When Co2Fe2MnSc [Imm2, #44] is calculated with r2SCAN+rVV10 (remark: another spin order may be lower), the total spin moment is 11.54 μB per formula unit. When Ba3Br2F4 [I4/mmm] is calculated with PBE0, the total spin moment is 0.00 μB per formula unit. When AlCo2Mn [Fm-3m, #225] is calculated with r2SCAN+SOC, the total spin moment is 4.16 μB per formula unit. We ran DFT (r2SCAN) on TiGe2N4 [Imma, #74] and found that its total spin moment is 0.00 μB per formula unit. We ran DFT (r2SCAN) on Ni3Co4 [I4/mmm, #139] and found that its total spin moment is 9.64 μB per formula unit. We ran r2SCAN+U on PuSr3O6 [R-3, #148] and found that its total spin moment is 2.0 μB per formula unit. We ran DFT (r2SCAN) on BiHg2F7 [Cm] and found that its total spin moment is 0.00 μB per formula unit. When Sn4IrCo3Mg4 [I-42m, #121] is calculated with vdW-DF-cx+SOC, the total spin moment is 0.47 μB per formula unit.